the B2Fe5P(101) surface in I4/mcm (terminated by half a layer of P over Fe) was studied in r²SCAN, where its work function equals 4.7 eV.

Pt6PdAl in P4/mmm was studied in AM05, where its electronic density of states near the Fermi level (within about 0.4 eV) equals 0.954 states/eV per atom.

Within rigid-ion Morse (force field), NiAs-type BaO is found to have a softest optical mode frequency at q = 0 (negative if unstable) of 85.07 cm-1.

intermetallic CaPt2InSn in P2_1/m was studied in r²SCAN, where its N(EF) with SOC equals 0.43 per eV per atom.

I6K2Te in P2_1/c was studied in r2SCAN+rVV10 shifted to the HSE06 gap, where its calculated optical absorption onset relative to Eg equals 0.27 eV, its threshold energy for direct absorption of 10 per micrometer equals 2.58 eV, its 589 nm absorption coefficient due to k-conserving transitions equals 0.00 per μm and its ideal solar cell efficiency for a 0.5 μm thick absorber with direct absorption only equals 11.9 %.

amorphous Al53Y24Hf23 oxide was studied in r2SCAN+rVV10 (remark: a learned potential made the glass), where its vibrational specific heat (harmonic, T = 500 K) equals 0.551 J/g·K and its vibrational specific heat (harmonic, T = 600 K) equals 0.574 J/g·K.

Within r²SCAN, the bismuth aluminum oxide Bi12AlO20 in I23 is found to have an occupation n_2p per O atom of 5.0 and an O 2p-band center vs. EF (occupied states) of -2.27 eV.

Within r2SCAN+U, the calcium manganese platinum oxide Ca2MnPtO6 in C2/m is found to have an average on-site plus induced spin moment μs per Mn of 3 μ_B.

the rubidium potassium zinc antimonide Rb2K2ZnSb2 in R-3m was studied in r2SCAN+rVV10, where its bulk/shear modulus ratio equals 2.17, its longitudinal wave velocity equals 2.69 km/s, its shear wave velocity equals 1.44 km/s, its mean acoustic wave velocity equals 1.61 km/s, its TD equals 136 K and its amorphous limit of the lattice thermal conductivity equals 0.25 W/(m K).

Within GGA-PBEsol, Sn6S5Se in P-3m1 (on the lattice of Pb6S5Se) is found to have a softest optical mode frequency at q = 0 (negative if unstable) of -76.25 cm-1.

Within r²SCAN, intermetallic HfTa5Mo6 in Immm is found to have a hyperbolic spectral bandwidth Δ(ħω) of 0.00 eV and an average interband ε₂ between 800 and 2500 nm of 31.

B3CsO9Zn4 in P2/c was studied in r2SCAN shifted to the HSE06 gap, where its refractive index n (λ → ∞) equals 1.66, its high-frequency dielectric constant ε∞ equals 2.75, its index of refraction at 589 nm equals 1.67, its long-wavelength birefringence equals 0.054, its optical birefringence at 589 nm equals 0.056 and its Abbe number equals 58.